Calculated properties

With DFT-r2SCAN, we obtain for Ti4Zn3Sn [Pmma] a magnetic moment of 0.00 μB per formula unit.
Calculations on TmPd2Sb [Fm-3m] with DFT-r2SCAN (remark: 4f moments left out) yield a magnetic moment of 0.00 μB per formula unit.
With DFT-r2SCAN, we obtain for Ca3GdTe4 [Pmmm] (remark: the magnetic order is undecided) a magnetic moment of 0.00 μB per formula unit.
Calculations on Ni3O2(O2)3 [R-3] with DFT-r2SCAN yield a magnetic moment of 4.00 μB per formula unit.